Within r2SCAN+rVV10, hexagonal ScB2(11-20) grown on tetragonal Ba4As2O(001) is found to have a minimum atom–atom distance between film and substrate of 2.19 angstrom and a dipole potential step across the interface of 1.80 eV. Within r2SCAN+rVV10, I41md NbP(001) on I41/amd Zr9S2(001) is found to have a minimum atom–atom distance between film and substrate of 2.75 angstrom. P63mc MoN(11-20) on C2/c Nb2O5(100) was studied in r2SCAN+rVV10, where its minimum atom–atom distance between film and substrate equals 2.01 angstrom and its dipole potential step across the interface equals -1.24 eV. cubic CoSi(110) grown on orthorhombic FeSe2(101) was studied in r2SCAN+rVV10, where its minimum atom–atom distance between film and substrate equals 2.20 angstrom and its dipole potential step across the interface equals 0.43 eV. I-42d SiO2(100) on Cmcm CaPtO3(010) was studied in r2SCAN+rVV10, where its minimum atom–atom distance between film and substrate equals 1.69 angstrom. I41md NbP(001) on P4/nmm BiOF(001) was studied in r2SCAN+rVV10, where its minimum atom–atom distance between film and substrate equals 2.06 angstrom. Within r2SCAN+rVV10, trigonal SiO2(10-10) grown on rhombohedral MgB9N(0001) is found to have a minimum atom–atom distance between film and substrate of 1.43 angstrom. Within r2SCAN+rVV10, cubic MgAg(110) grown on monoclinic SrAl4O7(001) is found to have a minimum atom–atom distance between film and substrate of 2.00 angstrom. Within r2SCAN+rVV10, I4/mcm CuAl2(101) on Fd-3m Ge(100) is found to have a minimum atom–atom distance between film and substrate of 2.28 angstrom and a dipole potential step across the interface of 0.0205 eV. hexagonal WC(10-10) grown on rhombohedral Ge4As2Te7(0001) was studied in r2SCAN+rVV10, where its minimum atom–atom distance between film and substrate equals 2.21 angstrom and its dipole potential step across the interface equals 0.930 eV. cubic TiC(100) grown on tetragonal MgSiAs2(101) was studied in r2SCAN+rVV10, where its minimum atom–atom distance between film and substrate equals 2.06 angstrom and its dipole potential step across the interface equals 0.48 eV. Pm-3m YAg(100) on P42/nmc ZrO2(001) was studied in r2SCAN+rVV10, where its minimum atom–atom distance between film and substrate equals 2.31 angstrom and its dipole potential step across the interface equals -0.64 eV. Within r2SCAN+rVV10, hexagonal NbN(10-10) grown on tetragonal Y2Ge2O7(100) is found to have a minimum atom–atom distance between film and substrate of 1.88 angstrom and a dipole potential step across the interface of 0.75 eV. Within r2SCAN+rVV10, monoclinic TaAs2(100) grown on γ-Sr2GeSe4(010) is found to have a minimum atom–atom distance between film and substrate of 2.68 angstrom and a dipole potential step across the interface of 1.34 eV. Within r2SCAN+rVV10, α-Al(110) grown on monoclinic AlGa3N4(010) [wurtzite (11-20)] is found to have a minimum atom–atom distance between film and substrate of 1.87 angstrom and a dipole potential step across the interface of -0.0604 eV. Within r2SCAN+rVV10, hexagonal TaB2(0001) grown on tetragonal AlGaAs2(100) [zincblende (110)], coincidence cell 2 is found to have a minimum atom–atom distance between film and substrate of 2.53 angstrom and a dipole potential step across the interface of 0.644 eV.